trigonal CoMn (P-3m1) | PET-OMat-S (machine-learned potential) | unit-cell volume 141.0 Å³ | number of formula units Z 6 | volume per atom 11.75 Å³
Ti2TaNbGe4As4 (I4mm) | rev-vdW-DF2 | unit-cell volume 412.5 Å³ | number of formula units Z 2 | volume per atom 17.19 Å³
monoclinic ordered Hf0.5Zr1.5N2Se (Cm) | r2SCAN | unit-cell volume 305.2 Å³ | number of atoms in the cell 20
trigonal HfMoO4(TeO3) (P3m1) | r²SCAN+D4 | unit-cell volume (Z = 1) 144.8 Å³ | volume per atom 14.48 Å³
orthorhombic PbTe2 (Pnnm) | PBEsol | unit-cell volume (Z = 2) 226.0 Å³ | volume per atom 37.67 Å³
γ-barium aluminum pentafluoride | r²SCAN+rVV10 | unit-cell volume 367.4 Å³ | number of formula units Z 4
SiGe (Imm2) | PBEsol | unit-cell volume (12 atoms) 255.3 Å³
trigonal Yb2O2Se (ytterbium oxide selenide) (P-3m1) | r2SCAN | unit-cell volume 80.79 Å³ | number of atoms in the cell 5
tetragonal CsFe2Sb2 (I4/mmm) | r2SCAN (remark: doubtful: the cells may differ in a second way, such as a distortion that only some of them made, so their differences needn't come from the stated change) | unit-cell volume 255.2 Å³ | number of atoms in the cell 10
rhombohedral Ti2IrNi3 (R-3m) | PET-OMat-S (machine-learned potential) | unit-cell volume (hexagonal axes) 239.5 Å³ | number of formula units Z 3
rhombohedral CsRb2Mg3H9 (R3m) | PBEsol | unit-cell volume (hexagonal axes, Z = 3) 684.9 Å³
monoclinic Li2ScZrSb8O15N (C2) | r²SCAN+rVV10 | unit-cell volume 879.2 Å³ | number of formula units Z 2
tetragonal LaAgO (P4/nmm) | r2SCAN | unit-cell volume (Z = 2) 127.9 Å³
C6H15N3OP2 (P-3) | r²SCAN+rVV10 | unit-cell volume 467.1 Å³ | number of formula units Z 2 | volume per atom 8.650 Å³
orthorhombic TiCuAl2 (Imm2) | EAM (force field) (remark: doubtful: it relaxed to a cell whose proportions differ from the given one's by over 8%) | unit-cell volume 127.8 Å³ | number of formula units Z 2
double perovskite barium calcium tungsten oxide (Fm-3m) | PBEsol | unit-cell volume (Z = 4) 590.0 Å³
orthorhombic CsPbBr3 (cesium lead tribromide) (Amm2) | MACE-MPA-0 (machine-learned potential) | unit-cell volume 848.1 Å³ | number of atoms in the cell 20 | volume per atom 42.40 Å³
orthorhombic GdMnCu4 (Cmmm) | r2SCAN | unit-cell volume (Z = 2) 184.6 Å³
MgTiO3 (Cm) | r2SCAN | unit-cell volume (20 atoms) 196.6 Å³
tetragonal Y4MnN5 (P4/nmm) | r2SCAN | unit-cell volume 287.4 Å³ | number of atoms in the cell 20
hexagonal Mg4AlGaO7 (P63/mmc) | r2SCAN | unit-cell volume (Z = 2) 284.4 Å³
Ti6CoSe2 (P-62m) | r2SCAN | unit-cell volume (Z = 1) 138.7 Å³
trigonal W2MoSnC4 (P3m1) | HSE12s+SOC | unit-cell volume 103.5 Å³ | number of atoms in the cell 8
tetragonal BeHg4Se5 (I-4) | HSE06 | unit-cell volume (Z = 2) 526.8 Å³